Simulation summary

SrNiC2 (space group Amm2), electrons | HSE06 with spin–orbit coupling | Seebeck coefficient at 600 K and a carrier concentration of 1e+18 cm⁻³ -304 μV K⁻¹ | Seebeck coefficient at 600 K and a carrier concentration of 1e+19 cm⁻³ -451 μV K⁻¹ | Seebeck coefficient at 600 K and a carrier concentration of 1e+20 cm⁻³ -266 μV K⁻¹ | Seebeck coefficient at 600 K and a carrier concentration of 1e+21 cm⁻³ -106 μV K⁻¹
BaS3O9 (space group P21), holes | HSE06 with spin–orbit coupling (remark: The holes are so heavy that they may hop rather than move in bands, which the calculation assumes) | Seebeck coefficient at 600 K and a carrier concentration of 1e+18 cm⁻³ 798 μV K⁻¹ | Seebeck coefficient at 600 K and a carrier concentration of 1e+19 cm⁻³ 600 μV K⁻¹ | Seebeck coefficient at 600 K and a carrier concentration of 1e+20 cm⁻³ 401 μV K⁻¹ | Seebeck coefficient at 600 K and a carrier concentration of 1e+21 cm⁻³ 195 μV K⁻¹
monoclinic CuMgInTe3 (space group Cm), electron carriers | r2SCAN with spin–orbit coupling (remark: The undoped crystal's own electrons and holes change the coefficient by 10 μV/K or more up to 10¹⁸ per cm³ at 900 K, and the second set's often at heavier doping and lower temperature too. Those values hang on the gap, and on giving electrons and holes the same relaxation time. r2SCAN usually makes a gap too narrow. HSE06 gives these bands a gap of 1.24 eV) | Seebeck coefficient at 600 K and a carrier concentration of 1e+18 cm⁻³ -426 μV K⁻¹ | Seebeck coefficient at 600 K and a carrier concentration of 1e+19 cm⁻³ -255 μV K⁻¹ | Seebeck coefficient at 600 K and a carrier concentration of 1e+20 cm⁻³ -132 μV K⁻¹ | Seebeck coefficient at 600 K and a carrier concentration of 1e+21 cm⁻³ -53 μV K⁻¹
Ba2CaGa2P4 (space group C2/m), electrons | HSE06 with spin–orbit coupling | Seebeck coefficient at 600 K and a carrier concentration of 1e+18 cm⁻³ -536 μV K⁻¹ | Seebeck coefficient at 600 K and a carrier concentration of 1e+19 cm⁻³ -342 μV K⁻¹ | Seebeck coefficient at 600 K and a carrier concentration of 1e+20 cm⁻³ -172 μV K⁻¹ | Seebeck coefficient at 600 K and a carrier concentration of 1e+21 cm⁻³ -27 μV K⁻¹